crystal, space group, functional, remark, result
Y4Ta2O11, P-1, r2SCAN meta-GGA, -, cell volume V 428.7 Å³; number of formula units Z 2
BiHf3, P6_3/mmc, PET-OMat-S (machine-learned potential), -, unit cell volume (Z = 2) 182.5 Å³; volume per atom 22.82 Å³
Al3N2As, P3m1, SevenNet-l3i5 (machine-learned potential), doubtful: it relaxed to a cell whose proportions differ from the given one's by over 8%, cell volume 79.23 Å³; number of atoms in the cell 6; volume per atom 13.20 Å³
Ag2Ni3La, Cmmm, DFT (PBEsol), -, cell volume V (Z = 2) 195.4 Å³
Sn2CoSr, Cmcm, r2SCAN meta-GGA, -, cell volume (Z = 4) 379.8 Å³
TiLuO3 perovskite, -, r2SCAN+U, -, unit cell volume (Z = 4) 225.6 Å³
InSc3Y2N6, C2/m, PET-OMAD-S+D3(BJ) (machine-learned potential), -, conventional cell volume 291.0 Å³; number of atoms in the cell 24; volume per atom 12.13 Å³
HfSb, P2_13, r2SCAN meta-GGA, -, cell volume V (8 atoms) 176.6 Å³; volume per atom 22.08 Å³
Pt2PdCo3, P3m1, r2SCAN meta-GGA, -, cell volume (6 atoms) 79.86 Å³
WTe3Se8, R-3m, rVV10, -, "unit cell volume (hexagonal axes, 36 atoms) 1016 Å³"
RuNi5Zr4Hf2, I4mm, r2SCAN meta-GGA, -, volume of the conventional unit cell 392.3 Å³; number of atoms in the cell 24
BiLaBa2O6, Fm-3m, MACE-MPA-0+D3(BJ) (machine-learned potential), -, volume of the conventional unit cell 697.5 Å³; number of atoms in the cell 40